| formula | symmetry | system | theory | remark | result |
|---|---|---|---|---|---|
| Ga3 In1 P4 | Pm, monoclinic | at 3 gigapascals | PBE0 | - | atomic volume 20.9 Å^3/atom |
| Cd5BeS3Te3 | Cm | -2.4% biaxial strain in the (001) plane | DFT (r2SCAN) | - | lattice constant a 15.70 Å; b 4.198 Å; cell parameter along the c axis 10.21 Å; ρ_calc 5.355 g/cm^3; average nearest-neighbor distance ⟨dNN⟩ 2.480 Å; d_min(S–first shell) 2.110 Å |
| L12 TaRh3 | Pm-3m, cubic | - | DFT (r2SCAN) | - | Drude plasma energy ħΩ_p 5.70 eV; √⟨v_F²⟩ 6.23 ×10⁵ m/s; ρ·λ 9.97 ×10⁻¹⁶ Ω m² |
| Bi2 Y1 | Pnma, orthorhombic | - | r²SCAN+rVV10 | - | yttrium 4d density of states at the Fermi energy per eV per yttrium atom 0.51; bismuth 6s density of states at the Fermi energy per eV per bismuth atom 0.027; bismuth 6p density of states at the Fermi energy per eV per bismuth atom 0.48 |
| Ag1 Pd4 Te1 | P2_1/m, monoclinic | - | DFT (r2SCAN) | - | atomic volume 17.1 Å^3/atom |
| Ag3 O12 Ti4 Y1 | Im-3, cubic | - | DFT (r2SCAN) | - | magnetic moment at the Ag site 0.31 μB; magnetic moment at the O site 0.09 μB |
| SbTa on amorphous HfO2 | - | - | DFT (r2SCAN) | a learned potential made the glass | Φm of the separated electrode 4.52 eV; work of adhesion Wad for rigid separation 0.394 J m⁻² |
| RbCdP | P63/mmc | - | r²SCAN+rVV10 | - | E_hull 13 meV atom⁻¹; cohesive energy per atom 2.35 eV/atom; ρ_calc 4.31 g/cm^3 |